Within HISS, HfRhSn (Pnma) is found to have a volume of the conventional unit cell (12 atoms) of 226.2 Å³.
Ta₂Se (P4/nmm) was studied in HSE06+D3(BJ), where its conventional cell volume (Z = 2) equals 103.8 Å³.
Within r2SCAN, Ta₂CoNi (Pmmm) is found to have a unit cell volume (4 atoms) of 55.71 Å³.
MnFePdNi5 (Amm2) was studied in r2SCAN+rVV10, where its cell volume equals 184.6 Å³ and its number of formula units Z equals 2.
TiNb3C2N2 (P4/mmm) was studied in PBEsol, where its cell volume equals 83.93 Å³ and its number of formula units Z equals 1.
LaScGa (Cmcm) was studied in r2SCAN, where its unit-cell volume equals 326.5 Å³ and its number of atoms in the cell equals 12.
Zr₃SnO₈ (R3̄) was studied in rigid-ion Morse (force field), where its volume of the unit cell (hexagonal axes, Z = 3) equals 414.7 Å³ and its volume per atom equals 11.52 Å³.
Within r2SCAN+rVV10, Sr₃OSe₂ (C2/c) is found to have a volume of the conventional unit cell of 1315 Å³ and a number of formula units Z of 8.
PtIn₂SnO₆ (R3) was studied in PBEsol, where its volume of the conventional unit cell (hexagonal axes) equals 383.7 Å³ and its number of atoms in the cell equals 30.
Within vdW-DF, ScNbSe4 (P-6m2) is found to have a unit cell volume of 157.5 Å³, a number of atoms in the cell of 6 and a volume per atom of 26.25 Å³.
Y₃O (R3̄c) was studied in r2SCAN+SOC, where its unit cell volume (hexagonal axes) equals 559.8 Å³ and its number of formula units Z equals 6.
Within PBEsol, zinc-blende HfC (F-43m) is found to have a cell volume V of 124.6 Å³, a number of atoms in the cell of 8 and a volume per atom of 15.58 Å³.
Within MACE-MPA-0 (machine-learned potential), GeSnN2 (R-3m) is found to have a volume of the unit cell (hexagonal axes, 12 atoms) of 161.9 Å³.
Within r2SCAN, LiAlTe2 (Pna21) is found to have a volume of the conventional unit cell of 486.2 Å³, a number of atoms in the cell of 16 and a volume per atom of 30.39 Å³.
Within r2SCAN+U, Sr₂GdUO₆ (Fm3̄m) is found to have a cell volume of 662.8 Å³ and a number of atoms in the cell of 40.
Nb₁₀MnRe (I4/mmm) was studied in MACE-MPA-0 (machine-learned potential), where its volume of the conventional unit cell (24 atoms) equals 416.3 Å³.
YZrRe4 (P63mc) was studied in r2SCAN, where its unit cell volume equals 215.4 Å³, its number of atoms in the cell equals 12 and its volume per atom equals 17.95 Å³.
YPtP (P6̄m2) was studied in MS0, where its volume of the conventional unit cell (3 atoms) equals 56.80 Å³.
Within PBEsol, Zr₆AlN (R3̄) is found to have a cell volume V (hexagonal axes, 24 atoms) of 462.9 Å³.
Within PET-OMat-S (machine-learned potential), NaCl-type strontium monosulfide is found to have a volume of the unit cell of 222.8 Å³, a number of atoms in the cell of 8 and a volume per atom of 27.85 Å³.
Within r2SCAN, Hg₂OS (I4̄2d) is found to have a cell volume (16 atoms) of 342.7 Å³.
Within r2SCAN+rVV10, Y₂SbO₅ (P1) is found to have a conventional cell volume (Z = 4) of 439.7 Å³.
Within r2SCAN, Sr₅As₂S₂ (C2/m) is found to have a cell volume of 610.2 Å³ and a number of atoms in the cell of 18.
C₃Ge₃Si₄ (Imm2) was studied in GFN1-xTB (tight binding), where its unit cell volume (Z = 2) equals 323.0 Å³.